crystal, space group, case, method, remark, highest phonon wavenumber at q = 0 (without LO–TO splitting) [1/cm]
Hf2V3Co, R-3m, -, GGA-PBEsol, without LO-TO splitting, 331
CaO₆Sc₂Sn, No. 146, -, GGA-PBEsol, without LO-TO splitting, 646
NiSi₂Zr, No. 31, -, SevenNet-0 (machine-learned potential), without LO-TO splitting, 374
GeSi7, P-43m, -, r2SCAN meta-GGA, without LO-TO splitting, 507
AuBiO₄, No. 82, -, MACE-MPA-0 (machine-learned potential), doubtful: it relaxed to a cell whose proportions differ from the given one's by over 8%; without LO-TO splitting, 541
BeTlBr3, C2/m, -, GGA-PBEsol, without LO-TO splitting, 542
Cu₂FeZn₄, No. 139, -, PET-OMat-S (machine-learned potential), without LO-TO splitting, 266
L21 AlMnNi₂, -, -, MACE-MPA-0 (machine-learned potential), without LO-TO splitting, 311
titanium nitride bromide (TiNBr), No. 166, [11-20] axis strained uniaxially by -1%, HSE06+D3(BJ), without LO-TO splitting, 678
F₃HLi₄, No. 221, "+0.75% shear, axes [110] and [001]", r2SCAN meta-GGA, without LO-TO splitting, 985
gallium vanadate (GaVO₄), No. 82, pressure: 6 GPa, HSE06 hybrid DFT, without LO-TO splitting, 945
trichloroborane (BCl₃), No. 176, -, r2SCAN+rVV10, without LO-TO splitting, 925